Simulation summary

compound	space group	functional	Drude plasma frequency [eV]	root-mean-square Fermi velocity [×10⁵ m/s]	interconnect figure of merit ρλ [×10⁻¹⁶ Ω m²]	smallest principal plasma frequency [eV]	highest plasma frequency ωp in any direction [eV]	resistivity–mean free path product along the best axis [×10⁻¹⁶ Ω m²]
La-Y-Cu compound LaY2Cu	P4mm, No. 99	r2SCAN	2.81	3.23	22.4	1.28	3.32	16.4